Simulation summary

CuAuInAlTe4 in C2
functional: HSE06
conventional cell volume: 484.0 Å³
number of formula units Z: 2
volume per atom: 30.25 Å³

KZnScTe3 in Cmcm
functional: r2SCAN
conventional cell volume (24 atoms): 754.1 Å³
volume per atom: 31.42 Å³

Sc2SbTe3 in P4mm
functional: r2SCAN+rVV10
conventional cell volume: 165.8 Å³
number of atoms in the cell: 6
volume per atom: 27.63 Å³

SbB3P4 in Amm2
functional: rVV10
conventional cell volume: 621.3 Å³
number of atoms in the cell: 32